- trigonal AgSn3 (space group #164): GGA-PBEsol E_form 0.05 eV per atom